Simulation summary

compound	space group	theory	result
Ca4SbAs2	I-42d	r2SCAN+rVV10	occupation n_4p per As atom 4.8; band center ε_4p − EF of occupied As states -1.26 eV
Sc2GeBr2	R-3m	r2SCAN+rVV10	occupation n_4p per Br atom 5.4; Br 4p-band center vs. VBM (occupied states) -4.56 eV